Simulation summary

HfRhZn11 [C2/m] was studied in r2SCAN, where its width of the energy range where the principal components of Re ε differ in sign equals 0.00 eV and its average interband ε₂ between 800 and 2500 nm equals 52. Within r2SCAN, AgIn6Sn [P-1] is found to have a width of the energy range where the principal components of Re ε differ in sign of 0.00 eV and an average interband ε₂ between 800 and 2500 nm of 80. Ca2YPt [Amm2] was studied in r2SCAN, where its width of the energy range where the principal components of Re ε differ in sign equals 0.00 eV and its average interband ε₂ between 800 and 2500 nm equals 38. Nb5Ir [Cmmm] was studied in r2SCAN, where its width of the energy range where the principal components of Re ε differ in sign equals 0.00 eV and its average interband ε₂ between 800 and 2500 nm equals 61.